Simulation summary

SrBe2N2 (space group I4/mcm); r²SCAN with the gap of HSE06, with independent particles; max. principal RI (λ = 1310 nm): 2.16